Simulation summary

1. cubic K2PtBr6 (Fm-3m): GGA-PBE volume of the conventional unit cell (Z = 4) 1181 Å³
2. C15 ZrMo2 (Fd-3m, No. 227): r2SCAN0 conventional cell volume 432.0 Å³, number of formula units Z 8
3. cubic Ni2FeO4 (Fd-3m, No. 227): r²SCAN unit cell volume (Z = 8) 549.9 Å³
4. trigonal AgInP2Se6 (P-31c, No. 163): HSE06+D3 unit cell volume 500.8 Å³, number of atoms in the cell 20
5. trigonal WMo3S2Se4Te2 (P3m1, No. 156): rev-vdW-DF2 cell volume 251.0 Å³, number of formula units Z 1, volume per atom 20.92 Å³
6. hexagonal TlBiTe2 (P63/mmc, No. 194): r2SCAN+rVV10 conventional cell volume (8 atoms) 279.3 Å³
7. tetragonal Sr2AgPd3Al4 (P-4m2, No. 115): GGA-PBEsol conventional cell volume 200.7 Å³, number of atoms in the cell 10, volume per atom 20.07 Å³
8. tetragonal Nb5Ga3 (I4/mcm, No. 140): revTPSS volume of the unit cell (Z = 4) 529.3 Å³
9. triclinic Si2H7N3O2 (P-1, No. 2): HSE06+D3(BJ) cell volume V 298.2 Å³, number of formula units Z 2
10. CdPdO2 (Pmna): GGA-PBE conventional cell volume (8 atoms) 116.8 Å³, volume per atom 14.61 Å³
11. orthorhombic MnSe2 (Pnnm, No. 58): r2SCAN+rVV10 unit cell volume (Z = 2) 131.2 Å³, volume per atom 21.87 Å³
12. rhombohedral TiSnO3 (R-3, No. 148): HSE unit cell volume (hexagonal axes, 30 atoms) 520.5 Å³